When Pd6ScO8 [Fm-3m] is calculated with r2SCAN meta-GGA, the cell volume is 850.8 Å³ and the number of formula units Z is 4.
We ran r2SCAN meta-GGA on ZrAuGa [F-43m] (remark: doubtful: two programs disagree under PBEsol) and found that its cell volume is 245.8 Å³ and its number of formula units Z is 4.
When orthorhombic UFeS3 [Cmcm, no. 63] is calculated with PET-OMat-S (machine-learned potential), the cell volume (Z = 4) is 333.3 Å³ and the volume per atom is 16.67 Å³.
When rhombohedral TiMoC2 [R-3m, no. 166] is calculated with SevenNet-0 (machine-learned potential), the cell volume (hexagonal axes, Z = 3) is 123.6 Å³.
When tetragonal Sn2FeNbO6 [P4/mmm, no. 123] is calculated with SevenNet-0 (machine-learned potential) (remark: not the ground state), the cell volume is 130.8 Å³ and the number of atoms in the cell is 10.
When Ti3C2N [Immm] is calculated with DFT (PBEsol), the cell volume (Z = 2) is 116.3 Å³.
When rhombohedral Ba2BiTaO6 [R-3, no. 148] is calculated with DFT (PBEsol), the cell volume (hexagonal axes, 30 atoms) is 468.8 Å³.
When orthorhombic SrPtGe3 [Fmm2, no. 42] is calculated with SG4, the cell volume (20 atoms) is 402.8 Å³.
When hexagonal Ti3Co3SiGe2 [P-6, no. 174] is calculated with DFT (PBEsol), the cell volume is 117.8 Å³ and the number of formula units Z is 1.
We ran r2SCAN meta-GGA on monoclinic Be2SnSiN4 [Pc, no. 7] and found that its cell volume is 153.4 Å³ and its number of atoms in the cell is 16.
We ran vdW-DF3-opt2 on orthorhombic ZnSiBiSb [I212121, no. 24] and found that its cell volume is 465.8 Å³ and its number of formula units Z is 4.
When KCoO2 [P63/mmc] is calculated with mBEEF, the cell volume (8 atoms) is 89.92 Å³.
When tetragonal CoFeNi2 [P4mm, no. 99] is calculated with r2SCAN meta-GGA, the cell volume (4 atoms) is 43.62 Å³ and the volume per atom is 10.91 Å³.
When trigonal GeSi5 [P-3m1, no. 164] is calculated with GFN1-xTB (tight binding), the cell volume (Z = 2) is 267.4 Å³ and the volume per atom is 22.29 Å³.
We ran DFT (PBE) on tetragonal Fe7Co4Ni3 [P4/mmm, no. 123] and found that its cell volume (14 atoms) is 161.2 Å³.
We ran r²SCAN+rVV10 on monoclinic CoAl2Se4 [P21/m, no. 11] and found that its cell volume is 316.1 Å³ and its number of formula units Z is 2.
We ran DFT (PBE) on tetragonal Mg3ZnO4 [P4/mmm, no. 123] and found that its cell volume is 78.01 Å³ and its number of formula units Z is 1.
When trigonal YBeBr [P-3m1, no. 164] is calculated with DFT (PBE), the cell volume (Z = 2) is 153.2 Å³.
When trigonal Lu2O2Se [P-3m1, no. 164] is calculated with r2SCAN meta-GGA, the cell volume (Z = 1) is 81.00 Å³ and the volume per atom is 16.20 Å³.
We ran MACE-MPA-0 (machine-learned potential) on rhombohedral InGa3Sb4 [R3m, no. 160] and found that its cell volume (hexagonal axes) is 752.8 Å³, its number of formula units Z is 3 and its volume per atom is 31.37 Å³.
We ran DFT (PBE) on wurtzite SiGe [P63mc] and found that its cell volume is 87.53 Å³ and its number of atoms in the cell is 4.
We ran r2SCAN meta-GGA on Ti3Al [P63/mmc] and found that its cell volume (Z = 2) is 132.4 Å³.
We ran rev-vdW-DF2 on SbB3N4 [P-6m2] and found that its cell volume (Z = 1) is 90.90 Å³ and its volume per atom is 11.36 Å³.
When cubic Zr [Fm-3m, no. 225] is calculated with DFT (PBEsol), the cell volume is 88.90 Å³ and the number of atoms in the cell is 4.
When orthorhombic NbNiGe [Pnma, no. 62] is calculated with r2SCAN meta-GGA, the cell volume is 169.4 Å³ and the number of formula units Z is 4.
When Y7Pd2S2 [Imm2] is calculated with PET-OMat-S (machine-learned potential), the cell volume (Z = 2) is 542.2 Å³ and the volume per atom is 24.64 Å³.
We ran r2SCAN meta-GGA on tetragonal ordered Mg0.2Zn0.8S [I-4, no. 82] and found that its cell volume (20 atoms) is 403.2 Å³ and its volume per atom is 20.16 Å³.
We ran r²SCAN+rVV10 on orthorhombic Pb2GaCl7 [Cmc21, no. 36] and found that its cell volume (Z = 4) is 1122 Å³.
When tetragonal FeAuF6 [I4/m, no. 87] is calculated with r²SCAN+U, the cell volume is 244.5 Å³, the number of atoms in the cell is 16 and the volume per atom is 15.28 Å³.
We ran HSE06 hybrid DFT on tetragonal Ti2In3 [P4/m, no. 83] and found that its cell volume (Z = 2) is 196.6 Å³ and its volume per atom is 19.66 Å³.
When rhombohedral Li2Y3CuGe3 [R3m, no. 160] is calculated with r2SCAN meta-GGA, the cell volume (hexagonal axes, 27 atoms) is 528.1 Å³.
When InV2O6 [C2/m] is calculated with r2SCAN meta-GGA, the cell volume is 205.7 Å³ and the number of atoms in the cell is 18.